Within DFT-HSE06, F on O's site in La2AgP2O (C2/m) (remark: further charges may be stable) is found to have a (0/+) charge transition level above the VBM of 0.58 eV and a (0/+) charge transition level below the CBM of 0.00 eV.

C_O in RbDyO₂ (R-3m) was studied in DFT-HSE06 (remark: further charges may be stable; 4f levels left out), where its (0/4+) charge transition level above the VBM equals 2.40 eV, its (0/4+) charge transition level below the CBM equals 2.67 eV, its (−/0) charge transition level above the VBM equals 3.45 eV, its (−/0) charge transition level below the CBM equals 1.62 eV, its (2−/−) charge transition level above the VBM equals 4.12 eV and its (2−/−) charge transition level below the CBM equals 0.96 eV.

Within DFT-HSE06, V_Ti in ilmenite TiSnO₃ (remark: further charges may be stable) is found to have a (−/0) charge transition level above the VBM of 0.01 eV, a (−/0) charge transition level below the CBM of 1.88 eV, a (2−/−) charge transition level above the VBM of 0.06 eV, a (2−/−) charge transition level below the CBM of 1.83 eV, a (3−/2−) charge transition level above the VBM of 0.13 eV and a (3−/2−) charge transition level below the CBM of 1.76 eV.

Na_Sn in rutile SnO₂ was studied in DD-RSH-CAM, where its (2−/−) charge transition level above the VBM equals 2.89 eV, its (2−/−) charge transition level below the CBM equals 1.25 eV, its (3−/2−) charge transition level above the VBM equals 3.10 eV and its (3−/2−) charge transition level below the CBM equals 1.05 eV.

Within DFT-HSE06, interstitial H in ZnBr2 (I41/acd) is found to have a (−/+) charge transition level above the VBM of 2.65 eV and a (−/+) charge transition level below the CBM of 1.87 eV.

Cl_O in NiAs-type BaO (P6₃/mmc) was studied in DFT-HSE06 (remark: further charges may be stable), where its (0/+) charge transition level above the VBM equals 3.79 eV and its (0/+) charge transition level below the CBM equals 0.02 eV.

N_Te in stannite Cu₂ZnSiTe₄ was studied in DD-RSH-CAM, where its (−/0) charge transition level above the VBM equals 0.04 eV and its (−/0) charge transition level below the CBM equals 1.34 eV.

Br_Te in TiGeTe₆ (C2/m) (Wyckoff position 4i (0.35, 0, 0.98)) was studied in DD-RSH-CAM, where its (0/+) charge transition level above the VBM equals 0.52 eV and its (0/+) charge transition level below the CBM equals 0.00 eV.